Simulation summary

r²SCAN+rVV10 shifted to the HSE06 gap gives RbLaMgSe3 [Cmcm] an E_onset (direct absorption, α = 1/μm) of 3.51 eV, a calculated absorption threshold measured from the band-gap energy of 0.16 eV, an E_onset (direct absorption, α = 10/μm) of 3.85 eV, a direct-transition absorption coefficient α(589 nm) of 0.00 per μm and an ideal PCE at 0.5 μm absorber thickness (direct transitions only) of 1.2 %. r²SCAN+rVV10 gives the MgO(100)/hexagonal CdS(10-10) interface a work per unit area to separate the interface into two free surfaces of 0.416 J m-2, a minimum interfacial distance of 2.36 angstrom and an interfacial dipole of -1.17 eV. r2SCAN meta-GGA gives orthorhombic Au3La2Si3 [Pmmn] a bare intraband plasma frequency ħω_p of 3.31 eV, a lowest principal unscreened plasma frequency of 2.79 eV, a position of the lowest plasmon resonance of 13.08 eV, an absorptance averaged over the solar spectrum in the opaque limit of 48 %, a visible light transmittance of a 10 nm film of 27 % and a width of the hyperbolic frequency range of 0.00 eV. r²SCAN+rVV10 gives monoclinic Br4F2K2Ti [C2/m] a me*[010] of 1.3 m_0 and an electron effective mass me* at 5° to [10−1] of 19 m_0.